Calculated properties

DFT (r2SCAN) run on TaMn2B4 (space group Immm, #71) finished: √⟨u_a²⟩ of Ta at 298 K = 0.039 Å, root mean square displacement (RMSD) of Ta along the crystallographic b axis at 298 K = 0.040 Å, root mean square atomic displacement (Ta, ∥ c, 298 K) = 0.043 Å, √⟨u_a²⟩ of Mn at 298 K = 0.055 Å, root mean square displacement (RMSD) of Mn along the crystallographic b axis at 298 K = 0.054 Å, root mean square atomic displacement (Mn, ∥ c, 298 K) = 0.047 Å
r²SCAN+rVV10 run on beta-K2SO4-type Cs2ZnCl4 finished: √⟨u_a²⟩ of Cl at 298 K = 0.175 Å, root mean square displacement (RMSD) of Cl along the crystallographic b axis at 298 K = 0.196 Å, root mean square atomic displacement (Cl, ∥ c, 298 K) = 0.207 Å
r²SCAN+U run on double perovskite La2ZnMnO6 finished: √⟨u_a²⟩ of Mn at 298 K = 0.056 Å, root mean square displacement (RMSD) of Mn along the crystallographic b axis at 298 K = 0.056 Å, root mean square atomic displacement (Mn, ∥ c, 298 K) = 0.058 Å, √⟨u_a²⟩ of O at 298 K = 0.083 Å, root mean square displacement (RMSD) of O along the crystallographic b axis at 298 K = 0.088 Å, root mean square atomic displacement (O, ∥ c, 298 K) = 0.085 Å
r²SCAN+rVV10 run on Sr2ZnP2 (space group Ibam, #72) finished: √⟨u_a²⟩ of P at 298 K = 0.100 Å, root mean square displacement (RMSD) of P along the crystallographic b axis at 298 K = 0.093 Å, root mean square atomic displacement (P, ∥ c, 298 K) = 0.091 Å
DFT (r2SCAN) run on BaMnAsF (space group P4/nmm) finished: root mean square atomic displacement (Ba, ∥ c, 298 K) = 0.096 Å, Ba RMS displacement ⊥ c at 298 K = 0.093 Å, root mean square atomic displacement (Mn, ∥ c, 298 K) = 0.100 Å, Mn RMS displacement ⊥ c at 298 K = 0.090 Å, root mean square atomic displacement (As, ∥ c, 298 K) = 0.094 Å, As RMS displacement ⊥ c at 298 K = 0.089 Å
r²SCAN+rVV10 run on BaIn2P2 (space group P2_1/m, #11) finished: √⟨u_a²⟩ of Ba at 298 K = 0.108 Å, root mean square displacement (RMSD) of Ba along the crystallographic b axis at 298 K = 0.097 Å, root mean square atomic displacement (Ba, ∥ c, 298 K) = 0.118 Å, √⟨u_a²⟩ of In at 298 K = 0.100 Å, root mean square displacement (RMSD) of In along the crystallographic b axis at 298 K = 0.098 Å, root mean square atomic displacement (In, ∥ c, 298 K) = 0.099 Å
DFT (r2SCAN) run on CaAlF5 (space group P21/c) finished: √⟨u_a²⟩ of Ca at 298 K = 0.085 Å, root mean square displacement (RMSD) of Ca along the crystallographic b axis at 298 K = 0.084 Å, root mean square atomic displacement (Ca, ∥ c, 298 K) = 0.082 Å, √⟨u_a²⟩ of Al at 298 K = 0.077 Å, root mean square displacement (RMSD) of Al along the crystallographic b axis at 298 K = 0.079 Å, root mean square atomic displacement (Al, ∥ c, 298 K) = 0.075 Å
DFT (r2SCAN) run on bodieite (Bi2(SO4)(TeO3)2) finished: √⟨u_a²⟩ of S at 298 K = 0.115 Å, root mean square displacement (RMSD) of S along the crystallographic b axis at 298 K = 0.116 Å, root mean square atomic displacement (S, ∥ c, 298 K) = 0.103 Å, √⟨u_a²⟩ of O at 298 K = 0.151 Å, root mean square displacement (RMSD) of O along the crystallographic b axis at 298 K = 0.152 Å, root mean square atomic displacement (O, ∥ c, 298 K) = 0.134 Å
DFT (r2SCAN) run on HoBi2O4I (space group P4/mmm, #123) finished: root mean square atomic displacement (Ho, ∥ c, 298 K) = 0.089 Å, Ho RMS displacement ⊥ c at 298 K = 0.071 Å, root mean square atomic displacement (Bi, ∥ c, 298 K) = 0.077 Å, Bi RMS displacement ⊥ c at 298 K = 0.074 Å, root mean square atomic displacement (O, ∥ c, 298 K) = 0.095 Å, O RMS displacement ⊥ c at 298 K = 0.080 Å
r²SCAN+U run on InGaVF6 (space group P312, #149) finished: root mean square atomic displacement (In, ∥ c, 298 K) = 0.179 Å, In RMS displacement ⊥ c at 298 K = 0.176 Å, root mean square atomic displacement (Ga, ∥ c, 298 K) = 0.146 Å, Ga RMS displacement ⊥ c at 298 K = 0.106 Å, root mean square atomic displacement (V, ∥ c, 298 K) = 0.149 Å, V RMS displacement ⊥ c at 298 K = 0.106 Å
DFT (r2SCAN) run on BaZn(SO4)2 (space group P-3) finished: root mean square atomic displacement (O, ∥ c, 298 K) = 0.117 Å, O RMS displacement ⊥ c at 298 K = 0.105 Å
r²SCAN+rVV10 run on K4BeP2 (space group R-3m, #166) finished: root mean square atomic displacement (K, ∥ c, 298 K) = 0.196 Å, K RMS displacement ⊥ c at 298 K = 0.163 Å, root mean square atomic displacement (Be, ∥ c, 298 K) = 0.136 Å, Be RMS displacement ⊥ c at 298 K = 0.132 Å, root mean square atomic displacement (P, ∥ c, 298 K) = 0.132 Å, P RMS displacement ⊥ c at 298 K = 0.155 Å
DFT (r2SCAN) run on Na4VO4(OH) (space group Pnma) finished: √⟨u_a²⟩ of O at 298 K = 0.126 Å, root mean square displacement (RMSD) of O along the crystallographic b axis at 298 K = 0.120 Å, root mean square atomic displacement (O, ∥ c, 298 K) = 0.125 Å, √⟨u_a²⟩ of H at 298 K = 0.203 Å, root mean square displacement (RMSD) of H along the crystallographic b axis at 298 K = 0.222 Å, root mean square atomic displacement (H, ∥ c, 298 K) = 0.156 Å
r²SCAN+rVV10 run on MnAl2Te4 (space group I-42m, #121) finished: root mean square atomic displacement (Mn, ∥ c, 298 K) = 0.121 Å, Mn RMS displacement ⊥ c at 298 K = 0.133 Å, root mean square atomic displacement (Al, ∥ c, 298 K) = 0.122 Å, Al RMS displacement ⊥ c at 298 K = 0.114 Å, root mean square atomic displacement (Te, ∥ c, 298 K) = 0.116 Å, Te RMS displacement ⊥ c at 298 K = 0.116 Å
DFT (r2SCAN) run on Cu2AlBSe4 (space group I-4) finished: root mean square atomic displacement (Se, ∥ c, 298 K) = 0.085 Å, Se RMS displacement ⊥ c at 298 K = 0.083 Å
DFT (r2SCAN) run on La2TiS5 (space group Pnma, #62) finished: √⟨u_a²⟩ of La at 298 K = 0.085 Å, root mean square displacement (RMSD) of La along the crystallographic b axis at 298 K = 0.071 Å, root mean square atomic displacement (La, ∥ c, 298 K) = 0.083 Å, √⟨u_a²⟩ of Ti at 298 K = 0.078 Å, root mean square displacement (RMSD) of Ti along the crystallographic b axis at 298 K = 0.091 Å, root mean square atomic displacement (Ti, ∥ c, 298 K) = 0.080 Å